DFT results

Crystal  Symmetry  Method  Unit-cell volume [Å³]  Number of formula units Z  Volume per atom [Å³]
Ta6Nb3Zn  P21/m  r2SCAN  352.8  2  17.64